When Cu₂TlInSe₄ in I4̄ is calculated with PBE, the volume of the unit cell is 416.7 Å³ and the number of atoms in the cell is 16.

When Gd₂Cu₂GeSn in P6̄m2 is calculated with SevenNet-l3i5 (machine-learned potential), the volume of the conventional unit cell is 127.1 Å³ and the number of atoms in the cell is 6.

We ran r²SCAN+rVV10 on Hf₃MoAs₆ in P4/nmm and found that its unit cell volume (Z = 2) is 363.8 Å³.

When TaRuSb in F4̄3m is calculated with PBEsol, the conventional cell volume (Z = 4) is 229.8 Å³ and the volume per atom is 19.15 Å³.

We ran CHGNet 0.3.0 (machine-learned potential) on Mo2IrO6 in P-3m1 (remark: not the ground state) and found that its unit cell volume is 93.70 Å³ and its number of formula units Z is 1.

We ran HSE06 on ZnCdAl2Ga2O8 in C2/m and found that its conventional cell volume is 291.5 Å³ and its number of atoms in the cell is 28.

We ran r²SCAN on Gd₅Pt₂Sb in I4/mcm and found that its cell volume (32 atoms) is 851.2 Å³ and its volume per atom is 26.60 Å³.

We ran PBE on Pb₂TiNbO₆ in P4/mmm and found that its volume of the unit cell is 130.9 Å³ and its number of atoms in the cell is 10.

We ran r²SCAN on SrCaAuAg in F4̄3m and found that its volume of the unit cell (Z = 4) is 421.1 Å³ and its volume per atom is 26.32 Å³.

When RhPtBe₂ in Fm3̄m is calculated with r²SCAN, the unit cell volume is 173.6 Å³ and the number of atoms in the cell is 16.

We ran r²SCAN on Lu₂CoGe₂ in C2/m and found that its volume of the unit cell (Z = 4) is 366.8 Å³.

We ran r²SCAN on K2AgH3 in Cmce and found that its conventional cell volume (Z = 8) is 890.4 Å³.

When CaTmIn₆ in P4/mmm is calculated with r²SCAN, the cell volume V (8 atoms) is 197.4 Å³ and the volume per atom is 24.68 Å³.

When RbZnP in P6̄m2 is calculated with r²SCAN, the unit-cell volume (Z = 1) is 78.33 Å³.

When Al4SiC4 in P63mc is calculated with r²SCAN, the volume of the conventional unit cell (Z = 2) is 201.1 Å³ and the volume per atom is 11.17 Å³.

We ran HSE06 on SrCaHg₂Sn₂ in P3m1 and found that its unit cell volume (6 atoms) is 166.6 Å³.

When Fe₂CoPd in P4/mmm is calculated with PBE, the unit cell volume (Z = 1) is 50.92 Å³.

We ran r²SCAN on Hf3NbCN3 in Amm2 and found that its unit cell volume (16 atoms) is 185.8 Å³ and its volume per atom is 11.61 Å³.

We ran PET-OMat-S (machine-learned potential) on LaTiAl₂O₆ in R32 and found that its unit-cell volume (hexagonal axes, 30 atoms) is 314.4 Å³ and its volume per atom is 10.48 Å³.

We ran r²SCAN+SOC on HfCu3Se4 in P-43m and found that its unit cell volume is 184.3 Å³ and its number of atoms in the cell is 8.

We ran MS0 on YPtP in P6̄m2 and found that its volume of the unit cell is 56.80 Å³ and its number of atoms in the cell is 3.

When Ba₈Zn₃HgO₁₂ in P1 is calculated with r²SCAN, the unit cell volume is 430.2 Å³ and the number of atoms in the cell is 24.

When MgBeZnTe₃ in Imm2 is calculated with HSE12s, the volume of the unit cell (Z = 2) is 337.7 Å³ and the volume per atom is 28.14 Å³.

We ran r²SCAN on CsKLi2Te2 in P4mm and found that its volume of the conventional unit cell is 202.0 Å³, its number of atoms in the cell is 6 and its volume per atom is 33.67 Å³.

We ran r²SCAN on Nd₂Cu(SO₄)₂(TeO₃)₂ in P1̄ and found that its cell volume V (Z = 1) is 296.7 Å³ and its volume per atom is 14.13 Å³.

We ran r²SCAN+D3(BJ)-ATM on TiGa₇ in Fm3̄m and found that its unit cell volume (Z = 4) is 522.0 Å³.

When Ag₂CdSnTeSe₃ in Cm is calculated with r²SCAN+rVV10, the unit cell volume is 461.8 Å³ and the number of atoms in the cell is 16.

When Cu₂ScO₄ in C2/c is calculated with r²SCAN+U, the unit cell volume (28 atoms) is 276.9 Å³.

We ran AM05 on Ru₂PtGa₄ in I4/mmm and found that its unit cell volume is 210.5 Å³ and its number of atoms in the cell is 14.

When Sn₂GeTe₂Se₂ in C2/m is calculated with optPBE-vdW (remark: doubtful: this method may have relaxed the cell to another structure than the given one), the unit cell volume is 422.1 Å³, the number of atoms in the cell is 14 and the volume per atom is 30.15 Å³.

We ran SevenNet-0 (machine-learned potential) on Rh₃Sn in Pm3̄m and found that its volume of the unit cell is 62.43 Å³ and its number of formula units Z is 1.

When Mg3GaN in Pm-3m is calculated with LDA, the cell volume V (Z = 1) is 74.63 Å³.